Calculated properties

Crystal; Symmetry; Method; Conventional cell volume [Å³]; Number of atoms in the cell
ZrTi₂GeO₈; Cm; PET-OMat-S (machine-learned potential); 294.6; 24
spinel tricobalt tetrasulfide; -; revPBE; 831.6; 56